Calculated properties

When MgMnCu4 [F-43m] is calculated with r2SCAN, the magnesium site moment is -0.06 μB, the manganese site moment is 4.20 μB and the copper site moment is 0.03 μB.

We ran AM05 on V3Mo3Sb2 [R32] and found that its DOS within ~0.2 eV of EF is 0.645 states/eV per atom.

When Cs2Ba2STe2 [C2/m] (on the lattice of Cs2Pb2STe2) is calculated with CAM-B3LYP, the calculated minimum vertical band gap is 5.702 eV.

When MgGa2S4 [I-42m] is calculated with r2SCAN, the in-plane (ab) electron effective mass is 0.24 m₀ and the electron effective mass along c is 0.30 m₀.

When C11H14N4O2 [P1] is calculated with r2SCAN+rVV10, the Bader partial charge averaged over C sites is 0.33 e, the Bader partial charge averaged over H sites is 0.13 e, the Bader partial charge averaged over O sites is -1.09 e and the Bader partial charge averaged over N sites is -0.81 e.

When Rh5Sn2Ge [Pbam] is calculated with r2SCAN, the energy width ΔE of the hyperbolic window is 0.00 eV and the mean imaginary dielectric constant ε₂ due to interband transitions at wavelengths of 800 to 2500 nm is 41.

When Mo3P [I-42m] is calculated with r2SCAN, the Tc (μ* = 0.10) is 14 K and the Tc (μ* = 0.16) is 9.0 K.

When C28H34N4O4 [P-1] is calculated with r2SCAN+rVV10, the number of electrons in occupied 2p states per C atom is 2.8, the VBM-referenced center of mass of the occupied C 2p partial DOS is -4.87 eV, the number of electrons in occupied 1s states per H atom is 0.7, the VBM-referenced center of mass of the occupied H 1s partial DOS is -5.08 eV, the number of electrons in occupied 2p states per O atom is 4.1 and the VBM-referenced center of mass of the occupied O 2p partial DOS is -5.53 eV.

We ran r2SCAN+U on Sr2AgCuF8 [P-1] and found that its electric field gradient (EFG) Vzz at silver nuclei is -9.48 ×10²¹ V/m², its Ag quadrupolar asymmetry parameter ηQ is 0.42, its electric field gradient (EFG) Vzz at strontium nuclei is 0.77 ×10²¹ V/m², its Sr quadrupolar asymmetry parameter ηQ is 0.68, its size of the Sr NMR quadrupolar coupling CQ is 5.65 MHz and its highest-frequency Sr NQR line is 0.906 MHz.

We ran r2SCAN on Ni12GaB5 [Immm] and found that its Bader partial charge averaged over Ni sites is 0.05 e, its Bader partial charge averaged over Ga sites is 0.29 e and its Bader partial charge averaged over B sites is -0.18 e.

When TaPdCu [P-6m2] is calculated with r2SCAN, the electronic density of states at the Fermi level N(EF) is 0.69 per eV per atom.

When Pt2PdSi [Cmcm] is calculated with the bands' velocities (r2SCAN, with PBEsol's spin-orbit correction), the ωp (r2SCAN + SOC correction, if any) is 4.76 eV.

When Ni5ZnAl6 [Cmmm] is calculated with r2SCAN, the volume-normalized absorption cross section of a small nanosphere in water (400–700 nm) is 16 μm²/μm³ and the volume-normalized absorption cross section of a small nanosphere in water (700–1350 nm) is 9.0 μm²/μm³.

We ran r2SCAN+rVV10 on InBi [P63/m] and found that its Fermi-level density of states g(EF) in the presence of SOC is 0.60 per eV per atom.

When Sc3VO4Br4 [Fmm2] (at 6 GPa) is calculated with PBEsol+SOC, the highest spin magnetic moment among all atomic sites is 1.791 μB and the largest orbital moment magnitude on any atom is 0.031 μB.

We ran HSE06 on Mn2Os(CN)6 [P-31m] and found that its calculated Eg is 4.23 eV.